Computed values

Formula; Symmetry; Method; Vibrational free energy (50 K) [meV/atom]; Vibrational free energy (100 K) [meV/atom]; Vibrational free energy (200 K) [meV/atom]; Vibrational free energy (298 K) [meV/atom]; Vibrational free energy (600 K) [meV/atom]; Vibrational free energy (1000 K) [meV/atom]
monoclinic Na₃BiO₄; #13; r²SCAN; 53; 51; 40; 21; -77; -265